First-principles data

Calculations on MgYAg2 (P4/mmm, tetragonal) with r2SCAN+SOC yield a density of states within about 0.2 eV of the Fermi level of 0.537 states/eV per atom and a mean Fermi velocity of 6.228 10⁵ m/s.